crystal	symmetry	system	method	remark	result
Ir2In3	P-3m1	-	LAK	-	mean density of states in a window of roughly ±0.2 eV centred on EF 0.548 states/eV per atom
AlAu6Pd	I4/mmm	-	EAM (force field)	-	C44 44.46 GPa; ν_VRH 0.410; longitudinal wave velocity of the polycrystalline aggregate 3.440 km s⁻¹; transverse sound velocity vt of the polycrystalline aggregate 1.346 km s⁻¹; elastic Debye temperature θD 177.7 K
Ge3Li8Zn2	R-3c	-	r2SCAN	-	plasma frequency 2.54 eV; Fermi velocity vF (rms) 6.12 ×10⁵ m/s; figure of merit ρ0λ 49.1 ×10⁻¹⁶ Ω m²; minimum unscreened plasma frequency 1.31 eV; maximum plasma frequency 2.97 eV; ρ0λ along the best axis 36.6 ×10⁻¹⁶ Ω m²
YOF	-	H migration by the interstitial mechanism, rhombohedral, charge +1	CCSD(T) embedded in RPA+	this method missed its lab check	migration barrier in the (0 0 1) plane 0.42 eV
Ni2PtZn	I-4m2	-	r2SCAN	-	free-carrier plasma energy without interband screening 5.51 eV; lowest bare plasma energy over all polarisations 5.26 eV; localised surface plasmon Q factor (−ε1/ε2) for 633 nm light 0.41; percentage of solar radiation absorbed by an opaque slab 34 %; luminous transmittance of a 10 nm thick film 19 %; hyperbolic window width 0.00 eV
GeKS4Y (10-1)	P21	Y termination above S	r2SCAN+rVV10	-	surface energy γ 0.5 J m-2
Ge2LuPd2	I4/mmm	-	HSE06	-	mean density of states in a window of roughly ±0.2 eV centred on EF 0.386 states/eV per atom
NaPaPuS4	Imma	-	r2SCAN+rVV10	-	dNN(Pa–S) 2.72 Å; dNN(Na–S) 2.75 Å; dNN(Pu–S) 2.79 Å
ZrHg	P4/mmm	-	r2SCAN	-	net magnetic moment μ 0.0 μB/atom
C10H16O2	P21	-	HSE06	-	computed band gap 6.2 eV
amorphous Si60Y40 oxide	-	-	r2SCAN+rVV10	a learned potential made the glass	density 3.59 g cm⁻³
AlAsO4·H2O	P-1	-	the RPA on the volume (on r2SCAN's orbitals)	-	RPA equilibrium volume 9.18 Å^3/atom
C4H7N3Se2	P21/c	-	r2SCAN+rVV10	doubtful: the cells may differ in a second way, such as a distortion that only some of them made, so their differences needn't come from the stated change	conduction-band effective mass 0.54 m₀
Cu9H2O20P4	P-1	-	r2SCAN	-	m*_DOS (electrons) 7.8 m₀; conduction band effective density of states Nc at 300 K 5.5e+20 cm^-3; E(next same-spin CB) − E(lowest CB) 0.00 eV; hole effective mass mp* 15 m₀; DOS effective mass m*_DOS (holes) 9.3 m₀; effective density of states in the valence band at 300 K 7.1e+20 cm^-3
NbNiTeSe	Pmna	-	r2SCAN+rVV10	-	average QTAIM charge of Ni -0.13 e; average QTAIM charge of Nb 1.24 e; average QTAIM charge of Te -0.41 e; average QTAIM charge of Se -0.71 e
BaBiHgNa	F-43m	(111) in-plane biaxial strain of +1.5%, no out-of-plane cell relaxation	HSE06	-	computed band gap 1.0 eV